Simulation summary

According to DFT-HSE06, zinc on the silicon site (ZnSi) in SiN glass (atomic ratio Si:N = 42.9:57.1) (remark: this method missed its lab check in oxides; a learned potential made the glass) has a standard deviation over sites of the vertical charge transition level above the VBM, charge -1 to -2 of 0.38 eV.